First-principles data

| Compound | Space group | Case | Theory | Remark | Seebeck coefficient at 900 K (doping 1e+18 per cm³) [μV/K] | Seebeck coefficient at 900 K (doping 1e+19 per cm³) [μV/K] | Seebeck coefficient at 900 K (doping 1e+20 per cm³) [μV/K] | Seebeck coefficient at 900 K (doping 1e+21 per cm³) [μV/K] |
|---|---|---|---|---|---|---|---|---|
| LaWN3 | R3c, No. 161 | p-type carriers | HSE06 with spin–orbit coupling | - | 780 | 582 | 385 | 195 |
| beta-Zr2O(PO4)2 | - | n-type conduction | r²SCAN with spin–orbit coupling | - | -778 | -579 | -381 | -179 |
| Zn2GeSiN4 | I-4, No. 82 | p-type carriers | r²SCAN with spin–orbit coupling | - | 865 | 667 | 469 | 271 |
| ZnGa2SeS3 | P1, No. 1 | p-type carriers | r²SCAN with spin–orbit coupling | - | 755 | 557 | 362 | 186 |
| BiTeI | P3m1, No. 156 | p-type carriers | r²SCAN with spin–orbit coupling | The undoped crystal's own electrons and holes change the coefficient by 10 μV/K or more up to 10¹⁹ per cm³ at 600 K and up to 10¹⁹ at 900 K, and the second set's often at heavier doping and lower temperature too. Those values, of which some even have their sign reversed, hang on the gap, and on giving electrons and holes the same relaxation time. r2SCAN usually makes a gap too narrow. HSE06 gives these bands a gap of 0.44 eV | -38 | 171 | 245 | 117 |
| Ag2CuTaTe4 | P-42m | electrons | r²SCAN with spin–orbit coupling | The undoped crystal's own electrons and holes change the coefficient by 10 μV/K or more up to 10¹⁸ per cm³ at 900 K, and the second set's often at heavier doping and lower temperature too. Those values hang on the gap, and on giving electrons and holes the same relaxation time. r2SCAN usually makes a gap too narrow. HSE06 gives these bands a gap of 1.63 eV | -698 | -534 | -337 | -149 |
| Tl2GeS3 | P-1 | electrons | HSE06 with spin–orbit coupling | - | -694 | -496 | -302 | -123 |
| PbP7 | P2_1/c, No. 14 | p-type carriers | HSE06 with spin–orbit coupling | - | 608 | 415 | 224 | 55 |
| Ag3CuS2 | I4_1/a, No. 88 | n-type conduction | HSE06 with spin–orbit coupling | - | -626 | -430 | -243 | -86 |
| C10H26O6P2Sn | P-1, No. 2 | n-type conduction | r²SCAN with spin–orbit coupling | - | -743 | -545 | -346 | -142 |
| tetragonal YNbO4 | - | n-type conduction | r²SCAN with spin–orbit coupling | - | -832 | -633 | -435 | -237 |
| KNaTiO3 | C2/c, No. 15 | n-type conduction | HSE06 with spin–orbit coupling | The electrons are so heavy that they may hop rather than move in bands, which the calculation assumes | -818 | -620 | -422 | -223 |
| AlB2-type ZrB2 | - | n-type conduction | r²SCAN with spin–orbit coupling | The undoped crystal's own electrons and holes change the coefficient by 10 μV/K or more up to 10²¹ per cm³ at 300 K, up to 10²¹ at 600 K and up to 10²¹ at 900 K, and the second set's often at heavier doping and lower temperature too. Those values hang on the overlap, and on giving electrons and holes the same relaxation time. r2SCAN can close a real gap. HSE06 gives these bands no gap | -33 | -33 | -33 | -30 |
| rhombohedral Li3In2(PO4)3 | - | p-type carriers | r²SCAN with spin–orbit coupling | The holes are so heavy that they may hop rather than move in bands, which the calculation assumes | 854 | 656 | 458 | 261 |
| tetragonal double perovskite Sr2GaSbO6 | - | p-type carriers | HSE06 with spin–orbit coupling | - | 823 | 625 | 426 | 229 |
| YIn(PO4)2 | I-4m2, No. 119 | p-type carriers | r²SCAN with spin–orbit coupling | - | 848 | 649 | 452 | 260 |